First-principles data

Mg2NiIn8 (space group No. 123)
functional: r²SCAN, quasi-harmonic to first order
average linear CTE at 300 K (r2SCAN): 27.8 ppm/K
Grüneisen γ (300 K, r²SCAN): 2.34
(∂P/∂T)_V at 300 K (r2SCAN): 4.19 MPa/K

zinc blende Ge0.5Si0.5
functional: r²SCAN, quasi-harmonic to first order
average linear CTE at 300 K (r2SCAN): 4.5 ppm/K
average linear thermal expansion coefficient from 300 to 1000 K calculated with r2SCAN: 5.4 ppm/K
Grüneisen γ (300 K, r²SCAN): 0.682
(∂P/∂T)_V at 300 K (r2SCAN): 1.13 MPa/K

Li4Ca3Si2N6 (space group No. 12)
functional: r²SCAN, quasi-harmonic to first order
average linear CTE at 300 K (r2SCAN): 12.1 ppm/K
average linear thermal expansion coefficient from 300 to 1000 K calculated with r2SCAN: 14.5 ppm/K
Grüneisen γ (300 K, r²SCAN): 1.43
(∂P/∂T)_V at 300 K (r2SCAN): 3.70 MPa/K